{"formula": "antifluorite Li2Se", "sg": "Fm-3m", "xc": "PBE", "harmonic mean of the directional hole effective masses [m0]": 0.574}